crystal; symmetry; functional; net magnetic moment [μB per formula unit]
BiScTe3; No. 62; r²SCAN+rVV10; 0.00